Calculated properties

r2SCAN + spin-orbit coupling gives conduction electrons in monoclinic InV₃O₉ (C2/c) a highest power factor over relaxation time (300 K) of 6.9 ×10¹⁰ W/(m K² s) and a highest power factor over relaxation time (900 K) of 8.3 ×10¹⁰ W/(m K² s).